pyrite-type NiAs$_{2}$ (Pa-3)
functional: r2SCAN + SOC
remark: The undoped crystal's own electrons and holes change the coefficient by 10 μV/K or more up to 10²¹ per cm³ at 300 K, up to 10²¹ at 600 K and up to 10²¹ at 900 K, and the second set's often at heavier doping and lower temperature too. Those values hang on the overlap, and on giving electrons and holes the same relaxation time. r2SCAN can close a real gap. HSE06 gives these bands no gap
electrical conductivity per relaxation time σ/τ of the undoped material at 300 K: 110 ×10¹⁸ per Ω m s
electrical conductivity per relaxation time σ/τ of the undoped material at 600 K: 120 ×10¹⁸ per Ω m s
electrical conductivity per relaxation time σ/τ of the undoped material at 900 K: 130 ×10¹⁸ per Ω m s

titanium oxide (Ti$_{2}$O$_{3}$) (Cc)
functional: r2SCAN+U with independent particles and r2SCAN+U's gap, where absorption reaches 1 per μm
remark: by direct transitions alone, 0.06 eV above the indirect gap
optical absorption edge taken at α = 1 μm⁻¹: 1.13 eV

calcium magnesium tungsten nitride (Ca$_{2}$MgWN$_{4}$) (Pmn2$_{1}$), hole carriers
functional: HSE06 + SOC
thermoelectric power (TEP) at 300 K with doping of 1e+18 per cubic centimetre: 636 uV/K
thermoelectric power (TEP) at 300 K with doping of 1e+19 per cubic centimetre: 438 uV/K
thermoelectric power (TEP) at 300 K with doping of 1e+20 per cubic centimetre: 244 uV/K
thermoelectric power (TEP) at 300 K with doping of 1e+21 per cubic centimetre: 90 uV/K

K$_{2}$MgH$_{3}$F (Immm), P = 6 GPa
functional: r2SCAN+D4
frequency of the lowest Γ-point optical mode (negative values denote imaginary frequencies): 129.8 cm-1
one-third of the trace of the high-frequency dielectric tensor: 2.712
directionally averaged long-wavelength refractive index: 1.647

Ba$_{2}$Rh$_{3}$Sn$_{5}$ intermetallic (Ibam)
functional: r2SCAN meta-GGA
principal component of the electric field gradient at the barium site: 1.78 ×10²¹ V/m²
η$_{Q}$(Ba): 0.87
magnitude of the Ba quadrupole coupling constant: 10.1 MHz
highest zero-field quadrupole resonance frequency of the Ba nuclei: 5.67 MHz

francium cobalt oxide (Fr$_{4}$CoO$_{4}$) (C2/m)
functional: HSE06 hybrid DFT
largest absolute integrated magnetization in any Co atomic sphere: 2.22 Bohr magnetons
largest absolute integrated magnetization in any O atomic sphere: 0.14 Bohr magnetons

terbium yttrium nitride (TbY$_{4}$N$_{5}$) (I4/mmm)
functional: HSE06 hybrid DFT
remark: 4f levels left out
calculated bandgap energy: 1.02 eV

YAl$_{0.5}$Sc$_{0.5}$O$_{3}$/KTa$_{0.25}$Sb$_{0.75}$O$_{3}$ heterojunction, coherently strained to (001)-oriented SrTiO$_{3}$
functional: a dielectric-dependent hybrid + SOC
remark: this method failed a lab check: barrier for electrons
E$_{c}$(KTa$_{0.25}$Sb$_{0.75}$O$_{3}$) - E$_{c}$(YAl$_{0.5}$Sc$_{0.5}$O$_{3}$): -3.829 eV

iron rhodium germanide (FeRhGe) (P4/nmm)
functional: r2SCAN meta-GGA
G: 63.2 GPa
Young's modulus (Y): 171 GPa
ν: 0.35
theoretical density: 9.43 g/cm^3
K: 188 GPa
universal elastic anisotropy index: 2.8

Sc$_{5}$NiAg$_{4}$ intermetallic (P4/mmm)
functional: r2SCAN meta-GGA
formation energy per atom: -0.29 eV atom⁻¹

silver indium aluminum selenide (Ag$_{2}$InAlSe$_{4}$) (I-4), N-for-Se substitution
functional: r2SCAN+rVV10 with HSE06 band edges
number of unpaired spins in charge state 0: 1
number of unpaired spins in charge state -1: 0.00

Mg2Pt5ZnB2 (P4/mbm)
functional: r2SCAN meta-GGA
η$_{Q}$(B): 0.43
magnitude of the B quadrupole coupling constant: 0.576 MHz
highest zero-field quadrupole resonance frequency of the B nuclei: 0.297 MHz

strontium cadmium aluminum fluoride (SrCdAlF$_{7}$) (Cmce)
functional: r2SCAN meta-GGA
magnetic moment per atom: 0.00 μB/atom

strontium iron scandium oxide (Sr$_{3}$FeScO$_{6}$) (R-3c), at a temperature of 300 K
functional: r2SCAN+U
phonon thermal conductivity in the a direction inside one 100 nm grain: 3.1 W/m-K
b-axis lattice thermal conductivity of a single 100 nm grain: 3.1 W/m-K
c-axis lattice thermal conductivity of a single 100 nm grain: 7.7 W/m-K

Zn2HgAsI3 (Pm), +0.8% biaxial strain in the (010) plane
functional: PET-OMAD-S (machine-learned potential)
remark: without LO-TO splitting
maximum zone-center phonon frequency (no LO-TO splitting): 254 cm-1

As2 Co2 Nd1 (No. 139), (101) surface plane, 3.7 Å slab
functional: PBEsol+DMFT
maximum long-time d-shell magnetic moment in the paramagnetic phase: 0.481 Bohr magnetons
largest unscreened (instantaneous) d-shell local moment: 1.470 Bohr magnetons
m*/m$_{band}$: 1.810

lanthanum tantalum oxide (LaTa$_{4}$O$_{12}$) (Im-3m)
functional: r2SCAN meta-GGA
solar absorptance α$_{s}$ (opaque): 86 %
daylight transmission at 10 nm thickness: 94 %
interband ε$_{2}$ averaged over 800–2500 nm: 2.1

HfNi15Sn4 (P4/mmm)
functional: r2SCAN meta-GGA
cell volume per atom: 12.6 Å^3/atom

GaAl$_{2}$B$_{2}$N$_{5}$ (Cm)
functional: DFT (PBEsol)
frequency of the lowest Γ-point optical mode (negative values denote imaginary frequencies): 173.8 cm-1
one-third of the trace of the high-frequency dielectric tensor: 5.139
directionally averaged long-wavelength refractive index: 2.267

rhodium iridium telluride (RhIrTe$_{4}$) (P2/m)
functional: r2SCAN+rVV10
energy per unit area required to peel a layer from the bulk: 45.9 meV/Å^2
exfoliation energy: 205 meV/atom
density of states D(E$_{F}$) of the free-standing layer: 0.65 per eV per atom
work function of the layer: 5.16 eV
vertical distance between the top and bottom atoms of a layer: 3.00 Å

MgTa$_{5}$Ru$_{6}$ intermetallic (Immm)
functional: r2SCAN meta-GGA
cell volume per atom: 15.5 Å^3/atom

WBC (P2/m), (1+1) SL
functional: HSE06 hybrid DFT
formation energy per atom: 0.09 eV atom⁻¹

rubidium lithium bismuth chloride (Rb$_{2}$LiBiCl$_{6}$) (Fm-3m)
functional: r2SCAN+rVV10
mean net atomic charge of Rb from Bader analysis: 0.89 e
mean net atomic charge of Li from Bader analysis: 0.91 e
mean net atomic charge of Bi from Bader analysis: 1.76 e
mean net atomic charge of Cl from Bader analysis: -0.74 e

BaAl$_{2}$Sb$_{2}$O$_{7}$ (R32)
functional: r2SCAN meta-GGA
hole eff. mass (ab plane): 4.4 m_0
m$_{h}$* (∥ c): 1.2 m_0